First-principles data

According to HSE06, C3Si2Sn3 (Fmm2, No. 42) has a volume of the unit cell (Z = 4) of 559.4 Å³. According to BEEF-vdW, O8P2SrTi (P-3m1, No. 164) has a volume of the conventional unit cell (Z = 1) of 163.9 Å³. According to AFQMC, CaF2 (Fm-3m) has a conventional cell volume of 162.0 Å³, a number of atoms in the cell of 12 and a volume per atom of 13.50 Å³. At the r2SCAN+rVV10 level, the Ru-Ni compound Ru4Ni (Immm, No. 71) shows a volume of the conventional unit cell (Z = 2) of 129.0 Å³. At the PBE level, the titanium hafnium molybdenum carbide Ti2HfMoC4 (P2/m, No. 10) shows a conventional cell volume of 86.16 Å³ and a number of atoms in the cell of 8. At the HSE06 level, the silver cadmium indium selenide AgCd2InSe4 (Fmm2, No. 42) shows a cell volume (32 atoms) of 916.6 Å³. According to PBEsol, the ruthenium zirconium nitride Ru2ZrN3 (I4/mmm, No. 139) has a unit cell volume (Z = 2) of 123.7 Å³ and a volume per atom of 10.31 Å³. At the r2SCAN level, the K-Na-Ba compound K4Na12Ba (P-6m2, No. 187) shows a cell volume of 831.0 Å³, a number of formula units Z of 1 and a volume per atom of 48.88 Å³. At the PBE level, GeO2 (C2/c, No. 15) shows a cell volume of 397.2 Å³ and a number of formula units Z of 8. According to PBEsol, the Ni-Pd compound Ni3Pd (Fm-3m, No. 225) has a cell volume of 185.9 Å³ and a number of formula units Z of 4. According to PBEsol, the strontium zirconium oxide SrZrO3 (Amm2, No. 38) has a volume of the unit cell (Z = 2) of 141.6 Å³. At the r2SCAN level, the La-Zn compound LaZn4 (Cmcm, No. 63) shows a conventional cell volume (Z = 4) of 386.9 Å³. At the r2SCAN+U level, the manganese fluoride MnF3 (C2/c, No. 15) shows a volume of the unit cell (16 atoms) of 202.4 Å³. At the PBEsol level, As2Mg2PPb2Sb (P1, No. 1) shows a unit-cell volume (16 atoms) of 476.1 Å³. According to PBEsol, the lithium iron nitride Li3FeN2 (Ibam, No. 72) has a unit cell volume of 211.0 Å³, a number of formula units Z of 4 and a volume per atom of 8.790 Å³. At the r2SCAN level, the yttrium iron carbide YFeC (P4/mmm, No. 123) shows a unit cell volume (Z = 1) of 47.52 Å³ and a volume per atom of 15.84 Å³. According to PBEsol, In3GaN2Sb2 (Pm) has a volume of the conventional unit cell of 167.2 Å³, a number of atoms in the cell of 8 and a volume per atom of 20.91 Å³. At the r2SCAN level, Ba4LiZn3Ge4 (I-42m) shows a unit cell volume (Z = 2) of 641.9 Å³. According to r2SCAN+U, Cs3Cu4EuO32S8 (P1, No. 1) has a volume of the conventional unit cell (Z = 1) of 692.2 Å³. According to HSEsol+SOC, GeSiSn (P-3m1, No. 164) has a volume of the conventional unit cell (Z = 2) of 149.8 Å³. At the PBE level, Be3Cd2P10Si5 (C2, No. 5) shows a volume of the conventional unit cell of 747.2 Å³, a number of formula units Z of 2 and a volume per atom of 18.68 Å³. According to r2SCAN, the rubidium thorium fluoride Rb2ThF6 (P-62m, No. 189) has a unit-cell volume (9 atoms) of 156.1 Å³ and a volume per atom of 17.34 Å³. At the PET-OMat-S (machine-learned potential) level, the hafnium titanium nitride HfTiN2 (P-3m1, No. 164) shows a cell volume of 44.60 Å³ and a number of formula units Z of 1. According to r2SCAN, the Zr-Ag-Al compound ZrAg2Al5 (P4mm, No. 99) has a conventional cell volume (16 atoms) of 268.8 Å³. At the r2SCAN+U level, the ruthenium vanadium oxide Ru2VO5 (P-1, No. 2) shows a conventional cell volume (32 atoms) of 365.8 Å³. At the r2SCAN+D3(BJ) level, Pd2PtS5Te (Cm, No. 8) shows a unit cell volume (18 atoms) of 344.1 Å³. According to r2SCAN+D3(BJ)-ATM, the beryllium zinc cadmium selenide Be2ZnCdSe4 (Pm, No. 6) has a unit cell volume of 166.2 Å³ and a number of formula units Z of 1. According to r2SCAN, Ag6ClF3Mo2O7 (P3m1, No. 156) has a unit-cell volume of 283.5 Å³, a number of formula units Z of 1 and a volume per atom of 14.92 Å³. At the HSEsol level, Os2AlInO8 (P-1) (remark: doubtful) shows a volume of the unit cell of 126.5 Å³, a number of formula units Z of 1 and a volume per atom of 10.54 Å³. According to PBEsol, 15R-SZn (R3m, No. 160) has a conventional cell volume (hexagonal axes) of 577.2 Å³, a number of formula units Z of 15 and a volume per atom of 19.24 Å³. At the PBEsol level, the Nb-W-Mo compound NbW4Mo5 (P4/mmm, No. 123) shows a volume of the unit cell of 156.6 Å³ and a number of atoms in the cell of 10. According to r2SCAN+rVV10, Na3TaSe4 (Pmn21) has a cell volume of 471.8 Å³ and a number of formula units Z of 2.